tetragonal MnHg₃Se₄ in P-42m, No. 111; LDA; total moment μ_tot 0.00 μB per formula unit